Crystal & Symmetry & Method & Result \\
\hline
SiO2 & I41/amd & r2SCAN & cell volume 102.5 Å³; number of atoms in the cell 12 \\
anatase HfO2 & I41/amd & CHGNet 0.3.0 (machine-learned potential) & cell volume 170.5 Å³; number of atoms in the cell 12 \\
GaAlScN₃ & C2/c, No. 15 & r2SCAN & cell volume 234.0 Å³; number of atoms in the cell 24 \\
SnMgN₂ & P3m1, No. 156 & rev-vdW-DF2 & cell volume 57.00 Å³; number of formula units Z 1 \\
Tl₄O₅Te & I4/m, No. 87 & SevenNet-l3i5 (machine-learned potential) & cell volume 416.4 Å³; number of formula units Z 2 \\
Al₃Ir₂Rh & P4/mmm, No. 123 & PBEsol & cell volume (6 atoms) 79.64 Å³ \\
AlSc₃N & Cmmm, No. 65 & r2SCAN & cell volume (Z = 4) 345.6 Å³ \\
Tl2Te3 & Cc & PBE & cell volume (20 atoms) 745.8 Å³; volume per atom 37.29 Å³ \\
NbHfCS & P6₃mc, No. 186 & r2SCAN & cell volume 113.9 Å³; number of formula units Z 2 \\
Tl2HfCl6 & Fm-3m & r2SCAN & cell volume (Z = 4) 1013 Å³ \\
Mn₁₀Pd₄CoFe & C2/m, No. 12 & PET-OMat-S (machine-learned potential) & cell volume (Z = 2) 425.9 Å³ \\
Ti₂CaBaO₆ & Fm3̄m, No. 225 & PBEsol & cell volume 481.8 Å³; number of formula units Z 4; volume per atom 12.04 Å³ \\
2H-SiC & P63mc & LDA & cell volume (4 atoms) 40.49 Å³; volume per atom 10.12 Å³ \\
Ru₃Nb₂Ti & P3̄m1, No. 164 & PET-OMAD-S (machine-learned potential) & cell volume (Z = 1) 90.30 Å³; volume per atom 15.05 Å³ \\
ZrSnPtTe6 & Cm & MACE-MPA-0 (machine-learned potential) & cell volume 581.3 Å³; number of atoms in the cell 18 \\
GeC & P3m1 & PET-MAD-S 1.6+D3(BJ) (machine-learned potential) & cell volume 330.5 Å³; number of atoms in the cell 28; volume per atom 11.80 Å³ \\